{"compound": "Pd2Sn8Sb", "space_group": "#1", "method": "r2SCAN", "partial DOS of Pd 4d states at EF per eV and Pd atom": 0.17, "partial DOS of Sn 5s states at EF per eV and Sn atom": 0.080, "partial DOS of Sn 5p states at EF per eV and Sn atom": 0.30, "partial DOS of Sb 5s states at EF per eV and Sb atom": 0.050, "partial DOS of Sb 5p states at EF per eV and Sb atom": 0.41}
{"compound": "Al2PBi", "space_group": "#122", "system": "germanium dopant on a phosphorus site, substitution level 1/8", "method": "PBEsol", "ΔE_sub [eV]": 1.58}
{"compound": "Y3CuZn3", "space_group": "C2/m", "method": "r2SCAN", "ε2^inter(3 eV)": 6.6, "ε2^inter(5 eV)": 4.6}
{"compound": "Sc3Fe4P4", "space_group": "#71", "method": "r2SCAN", "remark": "With all its spins parallel, the crystal lies 28 meV per spin above this order in r2SCAN, which is far more than in the model. So its spins don't follow the model, and none of these values can be relied on", "mean combined spin moment of each Fe atom and the polarization it induces [Bohr magnetons]": 2.04}
{"compound": "La3NiPt2ZnSn2", "space_group": "#38", "method": "r2SCAN", "plasma energy ħω_p [eV]": 2.97, "rms electron group velocity at EF [×10⁵ m/s]": 3.38, "ρλ [×10⁻¹⁶ Ω m²]": 21.2, "smallest principal plasma frequency [eV]": 2.53, "maximum plasma energy ħω_p [eV]": 3.40, "figure of merit ρλ along the optimal transport axis [×10⁻¹⁶ Ω m²]": 15.5}
{"compound": "Ge4SnSi2C", "space_group": "Pm", "method": "MACE-MPA-0 (machine-learned potential)", "remark": "doubtful: it relaxed to a cell whose proportions differ from the given one's by over 8%", "average volume per atom [A^3/atom]": 20.3}
{"compound": "TlTcH2Cl8", "space_group": "#12", "method": "r²SCAN+rVV10", "EFG tensor eigenvalue Vzz for Tl [×10²¹ V/m²]": -18.2, "Tl quadrupolar asymmetry parameter ηQ": 0.84, "EFG tensor eigenvalue Vzz for Tc [×10²¹ V/m²]": -5.46, "Tc quadrupolar asymmetry parameter ηQ": 0.19, "Tc quadrupolar coupling magnitude [MHz]": 17.0, "position of the highest-frequency peak in the technetium NQR spectrum [MHz]": 2.83}
{"compound": "VZn8", "space_group": "#139", "method": "r2SCAN", "volume dependence of the magnetic moment, ∂ln m/∂ln V": 1.80, "bulk modulus of elasticity [GPa]": 94.2}
{"compound": "TaRh2", "space_group": "#194", "system": "neutral rhodium vacancy defect (11-fold site), 36 atoms/cell", "method": "optPBE-vdW", "electronic density of states near the Fermi level (within about 0.4 eV) [states/eV per atom]": 0.708}
{"compound": "Bi15Po2O16Cl15", "space_group": "P4mm", "method": "r²SCAN+rVV10", "magnetic moment [Bohr magnetons per atom]": 0.00}
{"compound": "ZrMoNiSi3", "space_group": "#38", "system": "cell parameters taken from ZrHfNiSi3", "method": "r2SCAN", "lowest zone-centre optic mode frequency (negative when imaginary) [cm⁻¹]": 116.6}
{"compound": "Zn2SiO4-II", "system": "under 6 GPa", "expt.": "Zn2SiO4 (willemite, R-3) at ambient pressure: refractive index = 1.691 (at 589 nm), size of the birefringence = 0.03 (at 589 nm)", "method": "r2SCAN", "lowest zone-centre optic mode frequency (negative when imaginary) [cm⁻¹]": 91.06, "average high-frequency dielectric constant": 3.211, "orientationally averaged refractive index in the long-wavelength limit": 1.792, "refractive index difference ne − no": -0.021}
{"compound": "FeAlH3", "space_group": "Cmcm", "method": "r²SCAN + SOC", "spin splitting ΔEVB [meV]": 0.00, "spin-splitting parameter α of the valence band [eV Å]": 0.00, "energy separation of the spin-split conduction bands [meV]": 0.00, "linear spin-splitting coefficient of the conduction band [eV Å]": 0.00}
{"compound": "LaRu2Al2B (101)", "space_group": "#123", "system": "top layer a half-occupied layer of RuB, then Al", "method": "r2SCAN", "surface formation energy [J/m^2]": 2.04}
{"compound": "CsNa2As", "space_group": "#225", "method": "MACE-MPA-0 (machine-learned potential)", "compression modulus [GPa]": 21}
{"compound": "amorphous In60Ge26Sn14 oxide", "method": "r2SCAN", "remark": "a learned potential made the glass", "static relative permittivity εr": 13.680}
{"compound": "NdCoB5O10", "space_group": "P21/c", "method": "r²SCAN+U", "B–O nearest-neighbor distance [Å]": 1.34, "Co–O nearest-neighbor distance [Å]": 2.07, "Nd–O nearest-neighbor distance [Å]": 2.35}
{"compound": "Zr3O3N2", "space_group": "#63", "system": "aluminum dopant on a zirconium site, Wyckoff 4c, x = 0, y = 0.19, z = 0.25", "method": "r²SCAN with HSE06 band edges", "remark": "further charges may be stable", "zero-phonon line for electron capture in charge state 0 [eV]": 3.42, "reorganization energy for electron capture by the q = 0 defect [eV]": 0.83, "mean energy of the phonons coupled to electron capture by a center of charge 0 [meV]": 64, "Huang–Rhys factor S (lower bound, electron capture, q = 0)": 12.9, "classical barrier height Eb for radiationless electron capture at defect charge 0 [eV]": 2.02, "emission peak energy for radiative electron capture in charge state 0 [eV]": 2.59}
{"compound": "Cs2In3Cl5", "space_group": "#12", "method": "r²SCAN+rVV10 shifted to the HSE06 gap", "index of refraction for a-polarized light (589 nm)": 2.09, "refractive index for 589 nm light polarised parallel to the b-axis": 2.38, "refractive index n for 589 nm light polarised normal to (001)": 2.41}
{"compound": "Mg3Ta2O8", "space_group": "I41/a", "method": "r2SCAN", "compression modulus [GPa]": 119}
{"compound": "Sr2Pd3InGa4", "space_group": "#115", "method": "r2SCAN", "perceptual lightness L*": 83, "redness (a*)": -1, "b*": 6, "C*ab": 6}
{"compound": "ZrNb2Tc3", "space_group": "#123", "method": "r2SCAN", "theoretical band gap Eg [eV]": 0.00}
{"compound": "Ti2MoNi9", "space_group": "#123", "method": "r2SCAN", "formation enthalpy [eV/atom]": -0.24}
{"compound": "OsRhPtNi", "space_group": "#47", "method": "SevenNet-0 (machine-learned potential)", "formation enthalpy [eV/atom]": 0.08}